First-principles data

1. amorphous Y0.6Al0.4O1.5/4H-SiC interface: r2SCAN with hybrid band edges (remark: a learned potential made the glass; this method failed a lab check: barrier for electrons) electron barrier 0.759 eV